First-principles data

* Tc$_4$PuAs$_2$ (space group Cmmm, orthorhombic): r2SCAN volume of the unit cell 238.0 Å³, number of formula units Z 2
* Mn4NiIr3 (space group I4/mmm): r2SCAN unit cell volume (Z = 2) 218.6 Å³
* PuSc$_3$Li$_4$S$_8$ (space group R$\bar{3}$m, rhombohedral): r2SCAN unit cell volume (hexagonal axes) 903.4 Å³, number of atoms in the cell 48, volume per atom 18.82 Å³
* SnGa$_4$S$_7$ (space group Pc, monoclinic): PBEsol volume of the unit cell (Z = 2) 547.2 Å³, volume per atom 22.80 Å³
* Sr3CoIrO6 (space group R-3c): PBEsol unit cell volume (hexagonal axes) 869.2 Å³, number of formula units Z 6
* Nb$_2$La$_2$O$_5$S$_2$ (space group I4/mmm, tetragonal): r2SCAN conventional cell volume (Z = 2) 378.2 Å³, volume per atom 17.19 Å³
* CaPd3 (space group Pm-3m): r2SCAN unit-cell volume 68.28 Å³, number of formula units Z 1
* WTeO$_6$ (space group R$\bar{3}$, rhombohedral): PET-OMAD-S (machine-learned potential) unit cell volume (hexagonal axes, 24 atoms) 298.2 Å³
* Th$_3$GaSe$_3$ (space group Pm$\bar{3}$m, cubic): r²SCAN+rVV10 unit cell volume 208.5 Å³, number of formula units Z 1
* La2PdPtPAsO2 (space group Pmm2): MACE-MPA-0 (machine-learned potential) cell volume V 144.2 Å³, number of formula units Z 1, volume per atom 18.02 Å³
* HgZn4STe4 (space group R3m): LDA unit-cell volume (hexagonal axes) 819.5 Å³, number of formula units Z 3, volume per atom 27.32 Å³
* Sn2PbSiO8 (space group C2/m): LDA volume of the conventional unit cell (Z = 2) 265.0 Å³
* NiRu$_2$ (space group P4/nmm, tetragonal): MACE-MPA-0 (machine-learned potential) cell volume V (Z = 2) 78.47 Å³
* perovskite CaCsF$_3$: PBE+D4 unit cell volume 96.14 Å³, number of formula units Z 1
* BePb3S2Te2 (space group R3m): r2SCAN unit-cell volume (hexagonal axes) 802.7 Å³, number of atoms in the cell 24
* NbVN (space group P3m1, trigonal): MACE-MPA-0 (machine-learned potential) unit cell volume (Z = 1) 36.17 Å³, volume per atom 12.06 Å³
* Ba$_6$Ga$_2$O$_{10}$ (space group I4/m, tetragonal): r2SCAN unit cell volume 643.3 Å³, number of formula units Z 2, volume per atom 17.87 Å³
* Zn$_2$CaSi$_2$ (space group I4/mmm, tetragonal): r²SCAN+SOC unit cell volume 178.8 Å³, number of formula units Z 2
* CuGaO (space group C2/m): r2SCAN unit cell volume 425.9 Å³, number of formula units Z 12
* AlScYN$_3$ (space group P3m1, trigonal): r2SCAN cell volume (Z = 1) 68.40 Å³, volume per atom 11.40 Å³
* AuPtRhHf (space group Pmmm, orthorhombic): MS-B86bl unit cell volume 63.67 Å³, number of atoms in the cell 4
* Nb$_6$C$_5$S (space group P$\bar{3}$1m, trigonal): SevenNet-0 (machine-learned potential) unit-cell volume (12 atoms) 148.5 Å³
* cubic perovskite ZnAgF$_3$: r2SCAN volume of the unit cell 63.25 Å³, number of formula units Z 1, volume per atom 12.65 Å³
* BaSi$_2$ (space group P6$_3$mc, hexagonal): PBEsol volume of the conventional unit cell 154.4 Å³, number of formula units Z 2